Calculated properties

tantalum tetrachloride (TaCl₄) [Immm, No. 71]; GGA-PBE; total magnetic moment per formula unit 0.00 μB
Eu2H3Cl [P-3m1]; HISS; total magnetic moment per formula unit 14.00 μB
La₅ScAl₂ [Amm2, No. 38]; GGA-PBEsol; total magnetic moment per formula unit 0.00 μB
NdNiPt₂Si [P4mm, No. 99]; r2SCAN meta-GGA (remark: 4f moments left out); total magnetic moment per formula unit 0.00 μB
MnCo4Ni4 [I4/mmm]; HSE12; total magnetic moment per formula unit 15.47 μB
Ba₃VSe₅ [I4/mcm, No. 140]; r2SCAN meta-GGA; total magnetic moment per formula unit 1.00 μB
CsRbZn8Sb2Te6O32 [P2]; r2SCAN meta-GGA; total magnetic moment per formula unit 0.00 μB
RbV4O10 [C2/m]; PBE+U (remark: other calculations of this phase find no net moment); total magnetic moment per formula unit 1.01 μB
CaLa2Al [Cmcm]; r2SCAN meta-GGA; total magnetic moment per formula unit 0.30 μB
V2FeRuSb2 [Pm]; r2SCAN meta-GGA; total magnetic moment per formula unit 0.00 μB
2H-vanadium ditelluride; optB88-vdW (remark: other calculations of this phase find no net moment); total magnetic moment per formula unit 0.91 μB
LaMn2Ge2N [Cmmm]; r²SCAN-L; total magnetic moment per formula unit 0.00 μB